Sr-Ir-Pd compound Sr8IrPd2 (C2/m) / r²SCAN+rVV10 / ⟨V_Bader⟩(Sr) 38.0 Å^3 / ⟨V_Bader⟩(Ir) 55.0 Å^3 / ⟨V_Bader⟩(Pd) 48.5 Å^3
Sr5Al2Bi (I4/mcm) / r²SCAN / ⟨V_Bader⟩(Sr) 25.6 Å^3 / ⟨V_Bader⟩(Al) 49.8 Å^3 / ⟨V_Bader⟩(Bi) 68.1 Å^3